Computed values

phosphorus-doped ZnTe with a dopant concentration of 10^17 cm⁻³, grown at 700 °C and anion share 0.5 was studied in our DFT code (r2SCAN), where its log10 of the hole concentration in cm⁻³ equals 17.67 and its μ − μ_sat equals -0.889 eV.

Within VASP (PBEsol with hybrid band edges), a 4H-SiC crystal grown at 1500 °C (anion share 1) with Al incorporated at 10^17.5 cm⁻³ is found to have a log10 of the hole concentration in cm⁻³ of 15.56, a log₁₀(compensating charge density/cm⁻³) of 12.22 and a μ − μ_sat of -1.13 eV.